Computed values

According to r²SCAN, Si$_{7}$C in P$\bar{4}$m2 has a V/N of 17.4 Å3/atom.
According to r2SCANh, NaYVWO6 in P21 has a theoretical direct band gap of 1.59 eV, a theoretical band gap with SOC of 1.43 eV, a crystallographic density D$_{x}$ of 6.42 g/cm^3 and an energy relative to the most stable decomposition products of 13 meV per atom.
According to r2SCAN+rVV10, BaCa$_{3}$Te$_{4}$ in P6$_{3}$/mmc has a Ba-site V$_{zz}$ of -7.88 ×10²¹ V/m², an asymmetry parameter of the electric field gradient at Ba of 0.00, a Ba quadrupolar coupling constant C$_{Q}$ (absolute value) of 44.9 MHz and a highest Ba NQR frequency of 22.5 MHz.
According to HSE, Ga2SbS4 in I4/m has a largest sphere-integrated Sb moment magnitude of 0.37 Bohr magnetons.
At the r2SCAN+D3(BJ) level, a 2D slab of AsSeCl in P3m1 (number of layers: 2) shows a cleaving energy of 0.38 J/m2.
According to r2SCAN+rVV10, FrN$_{4}$ in P6/mmm has a magnetic moment per atom of 0.20 μ_B/atom.
At the r2SCAN+rVV10 shifted to the HSE06 gap level, TlHg$_{2}$PdBr$_{8}$ in P$\bar{1}$ shows a refractive index extrapolated to infinite wavelength of 2.85, an ε$_{inf}$ of 8.14, an index of refraction at 589 nm of 3.00, a long-wavelength birefringence of 1.395, a Δn(589 nm) of 1.693 and an absorption threshold for vertical transitions at α = 1 μm⁻¹ of 0.73 eV.
According to r²SCAN, La3Mg4Pd4 in Immm has a number of electrons in occupied 5d states per La atom of 2.3, an occupied La 5d band center relative to the Fermi level of -2.11 eV, a number of electrons in occupied 4f states per La atom of 0.2, an occupied La 4f band center relative to the Fermi level of -1.85 eV, a number of electrons in occupied 4d states per Pd atom of 9.4 and an occupied Pd 4d band center relative to the Fermi level of -3.29 eV.
According to r2SCAN+rVV10, Bi₂CeCs₃Se₆ in C2/m, monoclinic has a separation of the two highest valence bands in the VBM spin channel of 1.38 eV and an energy distance to the opposite-spin VBM of 1.39 eV.
According to r2SCAN+rVV10, FeNb$_{4}$Te$_{4}$ in Pbam has a number of electrons in occupied 5p states per Te atom of 4.3 and an occupied Te 5p band center relative to the Fermi level of -2.96 eV.
At the r²SCAN level, GeSi$_{7}$C$_{2}$ in R3m (ε$_{biax}$ = -1% in the (11$\bar{2}$0) plane) shows a lattice constant a of 3.551 angstrom, a c-axis length of 44.04 angstrom, a crystallographic density D$_{x}$ of 3.014 g/cm^3, a mean NN distance of 2.107 angstrom, a shortest center-to-vertex distance in the Ge coordination polyhedron of 1.983 angstrom and a distance from Ge to its farthest first-shell neighbor of 2.152 angstrom.
According to r2SCAN+rVV10, amorphous Hf52Zr39La9 oxide (remark: a learned potential made the glass) has a high-frequency dielectric constant of 4.49 and a static dielectric constant κ of 21.1.
According to dielectric-dependent PBE0, an a-Si$_{0.8}$Al$_{0.2}$O$_{0.76}$N$_{0.76}$ gate dielectric on 4H-SiC (remark: a learned potential made the glass) has a theoretical energy gap of the insulator of 6.11 eV.
According to PBE0, Si on La's site next to Zr on La's site in hexagonal La2O3 in P-3m1 (remark: the host may rearrange around Si_La–Zr_La(+3)) has an ε(2+/3+) − E$_{v}$ of 0.87 eV.
At the r2SCAN+rVV10 level, Yb(NO$_{3}$)$_{3}$ in P2$_{1}$/c shows a V/N of 11.9 Å3/atom.
At the r²SCAN level, Sc$_{4}$Ru$_{5}$Al in P4/mmm shows a modulus of hydrostatic compression of 158 GPa.
According to GGA-PBEsol, Ti$_{3}$W$_{2}$B$_{4}$C$_{4}$ in R$\bar{3}$m has a V/N of 9.2 Å3/atom.
At the r²SCAN level, Ti4CuSnN2 in P-6m2 shows an average net Bader charge per Ti atom of 1.46 e, an average net Bader charge per Cu atom of -1.11 e, an average net Bader charge per Sn atom of -0.92 e and an average net Bader charge per N atom of -1.90 e.
At the r2SCAN+rVV10 level, zinc-blende ZnTe(100) deposited on chalcopyrite CuInTe$_{2}$(001), lattice match 2 shows a minimum atom–atom separation across the interface of 2.57 angstrom.
At the r2SCAN+rVV10 level, TlBiS2 in R-3m shows a ΔH$_{f}$ of -0.50 eV per atom.
At the WC level, PbZn$_{3}$SSe$_{3}$ in P3m1 (at the lattice parameters of CdZn$_{3}$SSe$_{3}$) shows a theoretical minimum direct band gap of 1.216 eV.
According to r²SCAN, Am$_{2}$SnS$_{5}$ in Pbam has a volume magnetization μ$_{0M}$ of 0.82 T and a degree of spin polarisation at the Fermi energy of 100 %.
At the r2SCAN+rVV10 level, Ir(001) on Ca-ended CaZrO3(010) (orthorhombic perovskite structure) (remark: this method failed a lab check: a work of adhesion's change between two substrates) shows an ideal work of separation (W$_{sep}$) of 1.49 J/m2, a W$_{ad}$ (capped at 2γ_metal) of 1.49 J/m2 and a contact angle of 126 degrees.
According to r²SCAN, WMoSi4 in P4/mmm has a ΔH$_{f}$ of -0.39 eV per atom.